First-principles data

Formula & Symmetry & Case & Functional & Remark & Result & expt. \\
\hline
KS2Sc & No. 194 & - & DFT (r2SCAN) & - & electron density of states mass 1.9 m_e; effective density of conduction states at 300 K 6.7e+19 per cm³; distance to the next conduction band 0.15 eV; hole mass 0.84 m_e; hole density of states mass 2.7 m_e; effective density of valence states at 300 K 1.1e+20 per cm³ & - \\
PrNiIn & P-62m & - & DFT (r2SCAN) & - & electrons per atom (filled shells, Pr 5d) 2.3; band centre from the Fermi level (filled shells, Pr 5d) -2.01 eV; electrons per atom (filled shells, Ni 3d) 8.9; band centre from the Fermi level (filled shells, Ni 3d) -1.57 eV; electrons per atom (filled shells, In 5s) 1.2; band centre from the Fermi level (filled shells, In 5s) -5.71 eV & - \\
I4/m Nb5Te4(100) on I4/mmm La2O2Te(103) & - & - & r2SCAN+rVV10 & - & shortest distance across 3.15 Å; interface dipole 0.247 eV & - \\
C7H14N2O4 & P-1 & H vacancy & hybrid DFT (HSE06) & - & transition level above valence band (+1/0) 1.39 eV; transition level below conduction band (+1/0) 4.60 eV; transition level above valence band (0/-1) 2.32 eV; transition level below conduction band (0/-1) 3.67 eV & - \\
MnNaO8S2 & No. 2 & - & r2SCAN+U & - & energy above hull 0.0 meV/atom; density 3.05 g/cm³ & - \\
In2La5Sn & No. 140 & - & DFT (r2SCAN) & - & elastic constant (C11) 84.9 GPa; elastic constant (C12) 22.6 GPa; elastic constant (C13) 34.7 GPa; elastic constant (C33) 41.3 GPa; elastic constant (C44) 25.6 GPa; elastic constant (C66) 27.1 GPa & - \\
ScVSb & Pnma & - & DFT (r2SCAN) & The state that began with all its spins parallel has lost its moments, and lies 143 meV per spin above this order in r2SCAN, which is far less than parallel spins do in the model. So its spins don't follow the model, and none of these values can be relied on & mean field temperature 1460 K; Curie Weiss temperature -1410 K; magnon bandwidth 335 meV & - \\
Ag3Mn4O12Sr & No. 204 & - & r2SCAN+U & - & net moment 0.74 μB/atom & - \\
AlAs4In5P2 & No. 1 & - & DFT (r2SCAN) & - & energy of formation -0.42 eV/atom & - \\
AgAuBr2Cl4Cs2 & No. 139 & - & r2SCAN+rVV10 & - & energy of formation -1.27 eV/atom & - \\
MnInN2 & I-42d & - & DFT (r2SCAN) & - & largest atomic moment 3.32 μB; magnetisation 0.85 T; size of the spin polarisation at Fermi level 100 %; lead of parallel spins over the best other order 36 meV per magnetic atom & - \\
a-ZrO2–Al2O3 (81 mol% ZrO2, 19 mol% Al2O3) & - & - & r2SCAN+rVV10 & a learned potential made the glass & harmonic heat capacity (500 K) 0.621 J/(g K); harmonic heat capacity (600 K) 0.645 J/(g K) & - \\
Nb4Sn2V & No. 166 & - & DFT (r2SCAN) & - & states at the Fermi level 0.55 per eV per atom & - \\
IrK3O6Sr2 & No. 12 & - & DFT (r2SCAN) & - & distance to the next valence band of its spin 0.30 eV & - \\
MgCd2Se3 & Imm2 & bands: hse06, direction: fastest, kelvin: 300, field: 100, length: 50, height: 1.15 & ensemble Monte Carlo (on r2SCAN's valleys corrected by HSE06, with an input set by hand) & with an input chosen by hand & mean velocity of electrons over their first 50 nm at 100 kV/cm 2.90 10⁷ cm/s; electron mobility along the field by Monte Carlo 570 cm²/(V s) & - \\
T2-phase B2GeNb5 & - & - & DFT (r2SCAN) & - & energy of formation -0.67 eV/atom & - \\
Fe3H6NaO14S2 & No. 5 & - & r2SCAN+U & - & energy above hull 0.0 meV/atom; density 3.14 g/cm³ & Fe3H6NaO14S2 (natrojarosite, R-3m): density = 3.18 g/cm³ \\
BaO5Pm2Pt & No. 127 & - & r2SCAN shifted to the HSE06 gap & - & refractive index at long wavelengths 2.21; electronic permittivity 4.90; refractive index at 589 nm 2.28; birefringence at long wavelengths 0.036; birefringence at 589 nm 0.045; Abbe number 25 & - \\
LiTlBaBr4 & P21/m & - & r2SCAN+rVV10 & - & field gradient Vzz (Li) -0.039 ×10²¹ V/m²; field gradient's asymmetry (Li) 0.58; quadrupole coupling size (Li) 0.038 MHz; highest NQR line (Li) 0.020 MHz; field gradient Vzz (Tl) -4.89 ×10²¹ V/m²; field gradient's asymmetry (Tl) 0.91 & - \\
FeLa6Sn2 & No. 189 & - & DFT (r2SCAN) & - & calculated band gap with spin-orbit coupling 0.00 eV & - \\
Al2SSe & No. 10 & - & hybrid DFT (HSE06) & - & volume 25.1 Å³/atom & - \\
Ir5Mo3 & No. 38 & - & DFT (r2SCAN) & - & plasma frequency 4.24 eV; rms Fermi velocity 3.97 ×10⁵ m/s; resistivity times mean free path 12.5 ×10⁻¹⁶ Ω m²; lowest plasma frequency 4.00 eV; highest plasma frequency 4.40 eV; resistivity times mean free path along best axis 11.4 ×10⁻¹⁶ Ω m² & - \\
NbNi4Rh & No. 216 & - & DFT (r2SCAN) & - & site moments (Nb) -0.12 μB; site moments (Ni) 0.43 μB; site moments (Rh) 0.46 μB & - \\
La2P4Zn & No. 115 & - & DFT (r2SCAN) & - & absorption of a small sphere in water (400 to 700 nm) 14 μm²/μm³; absorption of a small sphere in water (700 to 1350 nm) 9.3 μm²/μm³ & - \\